First-principles data

[rev-vdW-DF2] Hf2Zr2S5Te3 (Pm), -3.6% uniaxial strain along [001], other dimensions held: D(E) averaged from about 0.4 eV below to about 0.4 eV above EF = 0.205 states/eV per atom, strain energy per atom = 12.09 meV/atom, uniaxial tensile stress (negative in compression) = -4.158 GPa